First-principles data

We ran rev-vdW-DF2 on Hf4SeS3Te4 (#8) and found that its volume of the unit cell is 636.6 Å³ and its number of formula units Z is 2. We ran r²SCAN on Nd3B2N4 (#71) and found that its unit cell volume (18 atoms) is 241.7 Å³ and its volume per atom is 13.43 Å³. When Ti3HfN4 (#221) is calculated with GGA-PBEsol, the volume of the unit cell (8 atoms) is 79.32 Å³. When BeNaAs (#194) is calculated with r²SCAN, the unit cell volume is 111.5 Å³, the number of formula units Z is 2 and the volume per atom is 18.59 Å³. When CuMgO2 (#26) is calculated with PET-OMat-S (machine-learned potential), the volume of the conventional unit cell is 96.01 Å³ and the number of atoms in the cell is 8. When AlGaP2 (#160) is calculated with PET-OMat-S (machine-learned potential), the conventional cell volume (hexagonal axes) is 250.5 Å³ and the number of formula units Z is 3. When SrTlPS4 (#62) is calculated with r²SCAN+rVV10, the volume of the conventional unit cell (28 atoms) is 708.7 Å³ and the volume per atom is 25.31 Å³. When kusachiite (CuBi2O4) is calculated with r²SCAN (remark: not the ground state), the cell volume (Z = 4) is 422.2 Å³.